Computed values

ThP4O12 (P-1, no. 2) by r2SCAN → electron mass (at 2° from a) 49 m_e
tetragonal CdP2 by r2SCAN → electron mass (in the ab plane) 0.53 m_e, electron mass (along c) 0.85 m_e
Mg2CrSbO6 (P21/m, no. 11) by r2SCAN+U → electron mass (at 6° from [10−1]) 0.61 m_e, electron mass (at 9° from [101]) 0.76 m_e, electron mass (along b) 0.85 m_e
Ac2AlVO6 (C2/m, no. 12) by r2SCAN+U → electron mass (along b) 1.3 m_e, electron mass (along c) 1.3 m_e
Na5NpS5 (C2/m, no. 12) by r2SCAN → electron mass (at 23° from the normal to the ab plane) 3.4 m_e, electron mass (at 3° from [10−1]) 7.2 m_e, electron mass (along b) 12 m_e
KPaTe2Cl (P21/m, no. 11) by r2SCAN+rVV10 → electron mass (along b) 7.1 m_e, electron mass (at 5° from c) 25 m_e
Pb2ReO5 (P2/c, no. 13) by r2SCAN → electron mass (along a) 1.1 m_e, electron mass (normal to the ab plane) 5.7 m_e, electron mass (along b) 7.5 m_e
Sc2S3 (P-1, no. 2) by r2SCAN → electron mass (at 28° from b) 0.63 m_e, electron mass (at 28° from the normal to the bc plane) 0.87 m_e
isokite (CaMg(PO4)F) by r2SCAN → electron mass (along c) 0.45 m_e, electron mass (normal to the bc plane) 0.55 m_e, electron mass (along b) 0.58 m_e
TlLaCr2O8 (P4/nnc, no. 126) by r2SCAN → electron mass (in the ab plane) 3.4 m_e, electron mass (along c) 3.2 m_e
Ba3LaZnWReO12 (R3m, no. 160) by r2SCAN → electron mass (in the ab plane) 1.6 m_e
C12H13CdCl2N5 (P-1) by r2SCAN+rVV10 → electron mass (along a) 1.7 m_e, electron mass (at 8° from c) 47 m_e
RbLiPuS3 (Cmcm, no. 63) by r2SCAN+rVV10 → electron mass (along c) 2.6 m_e, electron mass (along a) 8.7 m_e
C12H14N4O6 (P-1, no. 2) by r2SCAN+rVV10 → electron mass (at 7° from [110]) 2.9 m_e, electron mass (at 4° from [1−10]) 5.5 m_e
Cs2AgVS4 (Fddd, no. 70) by r2SCAN+rVV10 → electron mass (along a) 3.8 m_e, electron mass (along b) 5.6 m_e, electron mass (along c) 7.0 m_e
Cu2InAlSe3S (P1, no. 1) by r2SCAN → electron mass (at 15° from b) 0.13 m_e, electron mass (at 18° from the normal to the bc plane) 0.14 m_e, electron mass (at 17° from the normal to the ab plane) 0.16 m_e